Calculated properties

trigonal Cd2SSe [P3m1, #156] / PET-OMAD-S+D3(BJ) (machine-learned potential) / conventional cell volume 409.6 Å³ / number of formula units Z 4
chalcopyrite magnesium silicon arsenide / SevenNet-l3i5+D3(BJ) (machine-learned potential) / unit-cell volume 370.1 Å³ / number of formula units Z 4
Ca5SSe4 [Immm] / PET-OMat-S (machine-learned potential) / volume of the conventional unit cell 517.8 Å³ / number of formula units Z 2
trigonal In2GaAlAs4 [P3m1, #156] / PBEsol / cell volume V 203.9 Å³ / number of formula units Z 1 / volume per atom 25.49 Å³
tetragonal SrLaCo2N2 [P-4m2, #115] / PBEsol / cell volume (6 atoms) 95.54 Å³ / volume per atom 15.92 Å³
cubic tin telluride / SCAN / unit cell volume 253.4 Å³ / number of formula units Z 4
hexagonal Nb2RuCo3 [P63/mmc, #194] / PBEsol / cell volume V (12 atoms) 155.5 Å³
rhombohedral Li2Zn [R3m, #160] / PBE / unit cell volume (hexagonal axes, 9 atoms) 148.8 Å³ / volume per atom 16.53 Å³
In3AlAs2Sb2 [Pmm2] / N12 / unit cell volume 237.7 Å³ / number of formula units Z 1
Ga2AlAsS3 [Cm] / MACE-MPA-0 (machine-learned potential) / unit-cell volume 325.8 Å³ / number of atoms in the cell 14 / volume per atom 23.27 Å³
orthorhombic Ca2PtAu [Amm2, #38] / PET-OMAD-S (machine-learned potential) / cell volume 185.4 Å³ / number of atoms in the cell 8
trigonal ZnHgSTe [P3m1, #156] / Stillinger-Weber (force field) / conventional cell volume (4 atoms) 106.5 Å³
rhombohedral Ru4C [R-3m, #166] / r²SCAN / conventional cell volume (hexagonal axes, Z = 3) 181.1 Å³ / volume per atom 12.07 Å³
rhombohedral bismuth sulfide [R-3m, #166] / PET-OMat-S (machine-learned potential) / volume of the unit cell (hexagonal axes, Z = 3) 363.1 Å³
orthorhombic TiCu2 [Cmcm, #63] / PBEsol / unit cell volume 154.4 Å³ / number of formula units Z 4
AlTeBr7 [Pc] / r2SCAN+rVV10 / cell volume V 644.8 Å³ / number of atoms in the cell 18
tetragonal Ba2TiTaO6 [P4/mmm, #123] / vdW-DF-cx / unit-cell volume (Z = 1) 132.3 Å³ / volume per atom 13.23 Å³
MgZn5O6 [Cm] / PBE / unit cell volume 296.8 Å³ / number of atoms in the cell 24 / volume per atom 12.37 Å³
tetragonal Ag14Te [P4/nmm, #129] / r2SCAN+rVV10 / unit cell volume (30 atoms) 547.8 Å³
ThRu3 [Cmcm] / r²SCAN / cell volume V (32 atoms) 572.2 Å³
hexagonal Cs3MnFe2F9 [P63/mmc, #194] / PBE+U / volume of the unit cell 517.8 Å³ / number of formula units Z 2 / volume per atom 17.26 Å³
trigonal Hf4Bi2AsP [P-3m1, #164] / r²SCAN / unit cell volume (8 atoms) 174.6 Å³
orthorhombic La4RuAu [Cmmm, #65] / PET-OMat-S (machine-learned potential) / unit cell volume (Z = 2) 428.0 Å³
monoclinic Zr2N2O [Pm, #6] / PBEsol / unit cell volume 221.1 Å³ / number of formula units Z 4 / volume per atom 11.05 Å³
B4 magnesium selenide / WC / unit cell volume 107.0 Å³ / number of formula units Z 2
rhombohedral PtNi [R-3m, #166] / r²SCAN / unit cell volume (hexagonal axes, Z = 3) 80.32 Å³
tetragonal Ni3Cu4Zn [P4mm, #99] / r²SCAN / volume of the unit cell 89.68 Å³ / number of atoms in the cell 8 / volume per atom 11.21 Å³
orthorhombic Nb3C2 [Fddd, #70] / r²SCAN / unit cell volume 1050 Å³ / number of atoms in the cell 80
Ba2Fe(BO3)2 [P-1] / r2SCAN+U / volume of the unit cell 140.9 Å³ / number of atoms in the cell 11
orthorhombic V5AlC2 [Immm, #71] / PET-OMat-S (machine-learned potential) / unit cell volume 185.8 Å³ / number of formula units Z 2 / volume per atom 11.61 Å³
tetragonal CuAgHgI4 [I-4, #82] / GFN1-xTB (tight binding) / conventional cell volume (14 atoms) 499.0 Å³ / volume per atom 35.64 Å³
VIr [Pm-3m] / r²SCAN / unit cell volume (2 atoms) 28.18 Å³